Computed values

* LiBC4N4 (space group P-43m, no. 215): r²SCAN rigidity modulus 5.6 GPa, Young modulus 15.8 GPa, transverse contraction ratio 0.41, density 1.22 g/cm^3, bulk modulus (K) 30.0 GPa, A^U 1.6 [experiment: density = 1.228 g/cm³ (cubic, calculated from X-ray cell)]